Formula, Symmetry, Theory, Result
rock-salt InN, Fm-3m, GGA-PBE, cell volume (8 atoms) 104.4 Å³
Hg3Cd5Se6Te2, R3m, PET-MAD-S 1.6 (machine-learned potential), cell volume (hexagonal axes) 1474 Å³; number of formula units Z 3; volume per atom 30.70 Å³